Simulation summary

Fr₃ZnBr₅ (#140) / r²SCAN+rVV10 / volume of the conventional unit cell: 1421 Å³ / number of formula units Z: 4
Ti4NiRh (P4/mmm) / r2SCAN meta-GGA / volume of the conventional unit cell: 89.04 Å³ / number of atoms in the cell: 6 / volume per atom: 14.84 Å³
GeSi₃ (#115) / PET-MAD-S 1.6 (machine-learned potential) / volume of the conventional unit cell (8 atoms): 166.1 Å³ / volume per atom: 20.76 Å³
ZrCoSi (#62) / r2SCAN meta-GGA / volume of the conventional unit cell: 175.5 Å³ / number of atoms in the cell: 12 / volume per atom: 14.63 Å³
Tl3InP2Sb2 (C2) / r²SCAN+rVV10+SOC / volume of the conventional unit cell: 493.3 Å³ / number of formula units Z: 2
Zn₄CuGaAs (#123) / HISS+SOC / volume of the conventional unit cell: 113.8 Å³ / number of atoms in the cell: 7
TiCo2Al (P4/mmm) / PET-OMat-S (machine-learned potential) / volume of the conventional unit cell: 49.85 Å³ / number of formula units Z: 1
MgBeGe₂P₄ (#5) / r2SCAN meta-GGA / volume of the conventional unit cell (Z = 2): 315.1 Å³
cubic SrZrO3 (Pm-3m) / DFT (PBE) / volume of the conventional unit cell: 73.01 Å³ / number of formula units Z: 1 / volume per atom: 14.60 Å³
MgAl₂HfO₆ (#155) / DFT-LDA / volume of the conventional unit cell (hexagonal axes): 273.2 Å³ / number of formula units Z: 3
Ta₃Nb₃In₂ (#25) / DFT (PBEsol) / volume of the conventional unit cell (8 atoms): 145.7 Å³
SrCu₂O₂ (#141) / MACE-MPA-0 (machine-learned potential) / volume of the conventional unit cell (Z = 4): 301.5 Å³
Co3Pt2 (Fdd2) / r2SCAN meta-GGA / volume of the conventional unit cell (Z = 8): 518.8 Å³
wurtzite MgO (#186) / optB88-vdW / volume of the conventional unit cell (Z = 2): 49.11 Å³
BaSrAg₂O₈ (#1) / DFT (PBEsol) / volume of the conventional unit cell (12 atoms): 178.7 Å³ / volume per atom: 14.90 Å³
Y₂S₂Te (#71) / DFT (PBEsol) (remark: doubtful: it relaxed to a cell whose proportions differ from the given one's by over 8%) / volume of the conventional unit cell: 291.4 Å³ / number of formula units Z: 2 / volume per atom: 29.14 Å³